Simulation summary

At the r²SCAN level, AgMnIn4S8 (R3m) (temperature: 600 K) shows a frequency below which heat is carried in 100 nm grains (50%) of 35 cm-1 and a frequency below which heat is carried in 100 nm grains (90%) of 117 cm-1.